* V₃Ru (Immm, orthorhombic): HSE06 volume of the conventional unit cell 103.6 Å³, number of atoms in the cell 8
* KNb₂O₄ (Pmm2, orthorhombic): r2SCAN+rVV10 unit cell volume 200.9 Å³, number of formula units Z 2
* magnesium metastannate (Pnma, orthorhombic): PET-OMat-S (machine-learned potential) unit cell volume (20 atoms) 228.4 Å³, volume per atom 11.42 Å³
* Mg6TiO8 (Fm-3m): r2SCAN unit-cell volume (60 atoms) 598.5 Å³
* CsCl-type ZrPt: r2SCAN volume of the conventional unit cell (Z = 1) 37.34 Å³, volume per atom 18.67 Å³
* Pt₁₅Al₄B (P4mm, tetragonal): r2SCAN unit cell volume 304.6 Å³, number of atoms in the cell 20
* calcium uranate (R3̄m, rhombohedral): r2SCAN+U unit cell volume (hexagonal axes, 18 atoms) 229.3 Å³
* Co15B16Sb (Cm): r2SCAN unit cell volume (64 atoms) 509.4 Å³